Simulation summary

compound	space group	case	measured	functional	remark	result
AlSb	F-43m	+3% uniaxial strain along [001], other dimensions held	-	PET-OMat-S (machine-learned potential)	-	strain energy 6.310 meV atom⁻¹; stress along the uniaxial loading direction (positive for tension) 2.170 GPa
MoSe2	-	sheet, two layers, turned 180°, Se over Mo	-	PET-OMAD-S+D3(BJ) (machine-learned potential)	-	adhesion energy between the two layers 0.839 J m⁻²
TlGaS2	P3m1	sheet, 2 layers	-	PET-MAD-S 1.6+D3(BJ) (machine-learned potential)	-	cleavage energy E<sub>cl</sub> 0.35 J m⁻²
KWF<sub>7</sub>	Fmm2	-	-	r2SCAN meta-GGA	-	net spin moment 0.00 μB/atom
wurtzite zinc sulfide	P6<sub>3</sub>mc	-	-	GGA-PBEsol	-	lowest zone-center optical phonon frequency (negative if imaginary) 68.36 cm^-1
FeGe<sub>3</sub>O<sub>7</sub>(OH)	Pm	-	-	r2SCAN meta-GGA	-	calculated smallest direct band-gap energy E<sub>g</sub>,dir 1.98 eV
Ge: germanium with 3 O added, structure 901823	-	-	-	PBEsol	-	energy relative to the starting structure -4.38 eV
Sm<sub>2</sub>Pt<sub>2</sub>Pb	P4/mbm	-	-	GGA-PBE	-	formation energy per atom -0.99 eV atom⁻¹
Si4BiAs5	P-3m1	-	-	r²SCAN+rVV10	-	calculated smallest direct band-gap energy E<sub>g</sub>,dir 1.25 eV
AgAl	I4<sub>1</sub>/amd	-	-	GGA-PBE	-	DOS within ~0.2 eV of E<sub>F</sub> 0.352 states/eV per atom; mean Fermi velocity ⟨v<sub>F</sub>⟩ 10.07 10⁵ m/s; intraband plasma frequency ω<sub>p</sub> (isotropic average) 8.215 eV; intraband plasma frequency ω<sub>p</sub> (E ∥ ab) 8.455 eV; Drude plasma energy ħω_p along the c axis 7.713 eV; product of resistivity and electron mean free path, averaged over directions 8.343 10⁻¹⁶ Ω m²
CuFe<sub>2</sub>InSe<sub>4</sub>	I-42m	-	-	r2SCAN meta-GGA	-	E<sub>nonpolar</sub> − E<sub>polar</sub> 0.0 meV atom⁻¹; polarization switching barrier 0.0 meV atom⁻¹
D022 NbGa<sub>3</sub>	-	-	-	GGA-PBEsol	-	electron-phonon resistivity at 300 K 23.9 micro-ohm cm
cubic diamond (carbon)	-	-	band gap 5.5 eV (diamond, 298 K)	GGA-PBEsol	-	calculated bandgap energy 4.04 eV
SnO2	P3121	(0001) surface, 10.4 Å film	-	PET-OMAD-S (machine-learned potential)	-	surface energy per unit area 0.63 J m⁻²
Chevrel-phase KMo<sub>6</sub>S<sub>8</sub>	-	-	-	r²SCAN, from the Fermi surface	-	mean plasma frequency 1.40 eV
CaRh<sub>2</sub>GaSi	I4mm	-	-	r²SCAN+rVV10	-	formation energy per atom -0.92 eV atom⁻¹
Ni<sub>2</sub>Pd<sub>4</sub>CuZn	P4/mmm	double counting: fixed, kelvin: 600	-	PBEsol+DMFT at 600 K with a fixed double counting, paramagnetic	-	paramagnetic DMFT band gap 0.0 eV; largest persistent on-site moment along one axis in the paramagnetic DMFT solution 0.8 Bohr magnetons; highest DMFT-calculated instantaneous local moment along the quantization axis 1.05 Bohr magnetons
Ca<sub>2</sub>Hf<sub>5</sub>O<sub>12</sub>	P1	-	-	GGA-PBE	-	calculated smallest direct band-gap energy E<sub>g</sub>,dir 4.63 eV
sodium chloride (NaCl)	-	+1.5% biaxial strain in the (001) plane, other dimensions held	-	GGA-PBEsol	doubtful	lowest zone-center optical phonon frequency (negative if imaginary) 150.2 cm^-1
cubic Pt₃CuB	Pm-3m	-	-	r2SCAN meta-GGA	-	formation energy per atom -0.06 eV atom⁻¹
indium monosulfide (InS)	-	2D slab, +3% uniaxial strain along a shortest lattice vector	-	GGA-PBEsol	-	strain energy 4.745 meV atom⁻¹; σ<sub>2D</sub> (uniaxial, tensile positive) 1.575 N/m
NbMoTe<sub>4</sub>	Pm	-	-	r²SCAN with spin-orbit coupling	-	average spin splitting at the Fermi level (r2SCAN) 100 meV
SrIr<sub>2</sub>Si<sub>2</sub>	I4/mmm	-	-	r²SCAN+rVV10	-	spectral bandwidth of optical hyperbolicity 0.00 eV; chroma C* 10; CIE L* 71; a* value -4; b* color value (+ yellow, − blue) 9; minimum plasma frequency over polarization directions 3.78 eV
ZrS2	-	sheet	-	GGA-PBEsol	-	a 3.628 Å; average nearest-neighbor distance 2.547 Å; vertical height h between the lowest and highest atoms 2.899 Å; average distance from S to its 3 nearest neighbors 2.547 Å